DFT results

compound & space group & theory & remark & B/G ratio & longitudinal wave velocity [km/s] & transverse sound velocity [km/s] & average acoustic velocity [km/s] & Debye temperature [K] & κ$_{ph}$,min [W m⁻¹ K⁻¹] \\
\hline
Y2Ru2B2C & C2/m & r²SCAN & metallic, and in good metals electrons carry most of the heat & 1.95 & 5.96 & 3.29 & 3.67 & 444 & 1.2 \\
monoclinic PdPt$_5$Sc$_4$ & No. 12 & r²SCAN & metallic, and in good metals electrons carry most of the heat & 3.34 & 4.15 & 1.92 & 2.16 & 247 & 0.65 \\
Bi2CuO4 & I4cm & r²SCAN & - & 1.64 & 3.22 & 1.87 & 2.08 & 248 & 0.62 \\
orthorhombic AgBiS$_4$Sb & No. 74 & r2SCAN+rVV10 & metallic, and in good metals electrons carry most of the heat & 4.34 & 3.89 & 1.63 & 1.85 & 189 & 0.47 \\
Ca2InGe & Amm2 & r²SCAN & metallic, and in good metals electrons carry most of the heat & 1.33 & 4.66 & 2.86 & 3.16 & 310 & 0.63 \\
monoclinic Ca$_2$CrN$_2$ & No. 12 & r²SCAN & - & 1.75 & 6.72 & 3.83 & 4.26 & 508 & 1.3 \\
hexagonal BaCa$_2$Zn$_6$ & No. 191 & r²SCAN & metallic, and in good metals electrons carry most of the heat & 2.50 & 3.50 & 1.79 & 2.00 & 207 & 0.48 \\
orthorhombic MnNb$_3$ & No. 71 & r²SCAN & metallic, and in good metals electrons carry most of the heat & 2.69 & 4.79 & 2.39 & 2.68 & 311 & 0.81 \\
TbMn2 & Cmcm & r²SCAN & metallic, and in good metals electrons carry most of the heat & 1.34 & 3.76 & 2.30 & 2.54 & 280 & 0.64 \\
orthorhombic GdLuO$_3$ & No. 62 & r²SCAN & - & 2.16 & 5.30 & 2.84 & 3.17 & 394 & 1.1 \\
WCrMn & Imma & r²SCAN & metallic, and in good metals electrons carry most of the heat & 2.28 & 5.44 & 2.86 & 3.20 & 406 & 1.1 \\
monoclinic CuO$_3$V & No. 8 & r²SCAN & - & 1.52 & 3.07 & 1.82 & 2.02 & 246 & 0.63 \\